Formula; Space group; expt.; Method; Result
ordered CdTe0.75Se0.25; #25; -; r²SCAN; "refractive indices for light polarised (along a) 2.707; refractive indices for light polarised (along b) 2.711; refractive indices for light polarised (along c) 2.704"
AlKO4Si; #159; "AlKO4Si (kaliophilite): refractive index 1.533 (single crystal, at 589 nm, along c, 298 K); AlKO4Si (kalsilite, P63): refractive index 1.539 (at 589 nm, in the basal plane, natural crystal, about 95% K end-member)"; r²SCAN; "refractive indices for light polarised (across c) 1.537; refractive indices for light polarised (along c) 1.534"
BaSn3S4; Pm; -; r²SCAN and r²SCAN+rVV10; "refractive indices for light polarised (at θ = 19° from z and φ = 180° from x) 2.954; refractive indices for light polarised (at θ = 71° from z and φ = 0° from x) 3.094; refractive indices for light polarised (along b) 3.306"
Li3VO4·8H2O; #1; -; r²SCAN and r²SCAN+rVV10; "refractive indices for light polarised (at θ = 5° from z and φ = −57° from x) 1.532; refractive indices for light polarised (at θ = 86° from z and φ = 164° from x) 1.541; refractive indices for light polarised (at θ = 87° from z and φ = 74° from x) 1.550"